[r2SCAN] Ba2In3Sn (Pmm2): average QTAIM atomic volume of Ba = 31.7 Å3, average QTAIM atomic volume of In = 36.9 Å3, average QTAIM atomic volume of Sn = 41.1 Å3
[r2SCAN] UPd5Al2 (I4/mmm): average QTAIM atomic volume of U = 18.9 Å3, average QTAIM atomic volume of Pd = 19.6 Å3, average QTAIM atomic volume of Al = 6.0 Å3
[r2SCAN] YbMgGe (Pnma): average QTAIM atomic volume of Yb = 18.5 Å3, average QTAIM atomic volume of Mg = 7.5 Å3, average QTAIM atomic volume of Ge = 40.9 Å3
[r2SCAN] scandium nickel arsenide Sc2NiAs2 (No. 186): average QTAIM atomic volume of Sc = 10.9 Å3, average QTAIM atomic volume of Ni = 14.0 Å3, average QTAIM atomic volume of As = 25.9 Å3